With DFT-HSE06, we obtain for Ca3Ga3TaSi2O14 [P321] a unit cell volume (23 atoms) of 285.2 Å³.